LuYRu2Si2 (P4mm) by r²SCAN+SOC => unit cell volume 112.1 Å³, number of atoms in the cell 6
Ga5InP6 (No. 146) by GFN1-xTB (tight binding) => unit cell volume (hexagonal axes) 824.3 Å³, number of formula units Z 3
Cu4Pt3Fe (No. 2) by r²SCAN+rVV10 => unit cell volume (8 atoms) 105.0 Å³
Hf3RhGe3 (C2/m) by DFT (r2SCAN) => unit cell volume (28 atoms) 491.1 Å³
KIO3 (No. 31) by MACE-MPA-0 (machine-learned potential) => unit cell volume 189.8 Å³, number of formula units Z 2, volume per atom 18.98 Å³
Zr5N6 (C2/m) by DFT (r2SCAN) => unit cell volume 283.6 Å³, number of atoms in the cell 22, volume per atom 12.89 Å³
Al5Ta (No. 167) by EAM (force field) (remark: doubtful: it relaxed to a cell whose proportions differ from the given one's by over 8%) => unit cell volume (hexagonal axes) 604.7 Å³, number of formula units Z 6
Au3Cu (Pm-3m) by DFT (r2SCAN) => unit cell volume (Z = 1) 64.47 Å³, volume per atom 16.12 Å³
Al4Co3 (No. 139) by rVV10 => unit cell volume (Z = 2) 178.7 Å³
InBiAu (No. 216) by PET-OMat-S (machine-learned potential) => unit cell volume (12 atoms) 329.2 Å³
Ra2Sb (No. 139) by r²SCAN+rVV10 => unit cell volume (12 atoms) 564.2 Å³
Nb3Sn4ScO13 (No. 1) by DFT (r2SCAN) => unit cell volume 303.7 Å³, number of formula units Z 1
SrSnSSe (Pmm2) by DFT (LDA) => unit cell volume 105.6 Å³, number of formula units Z 1
Ca4SnBi4 (P3m1) by DFT (r2SCAN) => unit cell volume 2430 Å³, number of formula units Z 8, volume per atom 33.75 Å³
Fr4HgBi2 (R-3m) by r²SCAN+rVV10 => unit cell volume (hexagonal axes) 1211 Å³, number of atoms in the cell 21, volume per atom 57.66 Å³
PtAg (No. 123) by DFT (PBE) => unit cell volume (Z = 1) 33.11 Å³